crystal; space group; method; cross-section at the first peak of the O K edge by the Bethe-Salpeter equation [Mb]
Bi2OF4; R-3m; the Bethe-Salpeter equation for an X-ray absorption spectrum (on r2SCAN's bands); 3.36